We ran PBE on CeReSi [P4/nmm] and found that its magnetization M is 0.00 μ_B/atom.
When Ca2SBr2 [R-3m] is calculated with r2SCAN+rVV10, the magnetization M is 0.00 μ_B/atom.
When tetragonal SrMgMn2O4 [No. 121] is calculated with r²SCAN, the magnetization M is 0.00 μ_B/atom.
When trigonal CaNiAsH [No. 156] is calculated with r²SCAN, the magnetization M is 0.00 μ_B/atom.
We ran PBEsol on trigonal CaAs2O6 [No. 162] and found that its magnetization M is 0.00 μ_B/atom.
When orthorhombic CsNaP2 [No. 19] is calculated with r2SCAN+rVV10, the magnetization M is 0.00 μ_B/atom.
We ran optB86b-vdW on monoclinic Bi2ClF5 [No. 8] and found that its magnetization M is 0.00 μ_B/atom.
When tetragonal MnInAlSe4 [No. 82] is calculated with r2SCAN+rVV10, the magnetization M is 0.00 μ_B/atom.
We ran r2SCAN+rVV10 on tetragonal CuZnPS4 [No. 82] and found that its magnetization M is 0.00 μ_B/atom.
We ran r2SCAN+rVV10 on cubic PbCl2 [No. 225] and found that its magnetization M is 0.00 μ_B/atom.
We ran r²SCAN on trigonal ScMnSb2 [No. 164] and found that its magnetization M is 1.01 μ_B/atom.
We ran HSE06 on rhombohedral HfVN2 [No. 160] and found that its magnetization M is 0.41 μ_B/atom.
When Sc2Fe12P7 [Pm] is calculated with r²SCAN, the magnetization M is 0.38 μ_B/atom.
When cubic RbClO4 [No. 216] is calculated with HSE06, the magnetization M is 0.00 μ_B/atom.
When trigonal LiPd2Ga3 [No. 164] is calculated with r²SCAN, the magnetization M is 0.00 μ_B/atom.
When pyrite-type RhSe2 is calculated with r²SCAN, the magnetization M is 0.00 μ_B/atom.
We ran r²SCAN on tetragonal Ni2Cu3(110) surface [No. 139] (5.3 Å thick) and found that its magnetization M is 0.19 μ_B/atom.
We ran r2SCAN+rVV10 on tetragonal Pb2ThO4 [No. 129] and found that its magnetization M is 0.00 μ_B/atom.
When tetragonal CaPbO2 [No. 129] is calculated with r²SCAN, the magnetization M is 0.00 μ_B/atom.
We ran r²SCAN on trigonal KAl(BO3)F [No. 150] and found that its magnetization M is 0.00 μ_B/atom.
We ran r²SCAN on TaVNi2B6 [Amm2] and found that its magnetization M is 0.00 μ_B/atom.
When cubic KFePdF6 [No. 216] is calculated with r2SCAN+U, the magnetization M is 0.78 μ_B/atom.
We ran r2SCAN+U on hexagonal BaNi2O4 [No. 182] and found that its magnetization M is 0.00 μ_B/atom.
When monoclinic CuCo2F6 [No. 12] is calculated with r2SCAN+U, the magnetization M is 0.56 μ_B/atom.
When hexagonal Lu2TaAlC2 [No. 194] is calculated with r²SCAN, the magnetization M is 0.00 μ_B/atom.
When rhombohedral LuCu4Be [No. 160] is calculated with r²SCAN, the magnetization M is 0.00 μ_B/atom.
We ran r²SCAN on monoclinic Co2SeS3 [No. 4] and found that its magnetization M is 0.33 μ_B/atom.
When Rb3InN2 [R-3m] is calculated with PBE, the magnetization M is 0.00 μ_B/atom.
We ran r2SCAN+U on monoclinic CuTiCl6 [No. 4] and found that its magnetization M is 0.00 μ_B/atom.
We ran r²SCAN on CsAuPo [P63/mmc] and found that its magnetization M is 0.00 μ_B/atom.
When K2PtI4 [P4/mmm] is calculated with r2SCAN+rVV10, the magnetization M is 0.00 μ_B/atom.
We ran r²SCAN on orthorhombic SrCaSi [No. 62] and found that its magnetization M is 0.00 μ_B/atom.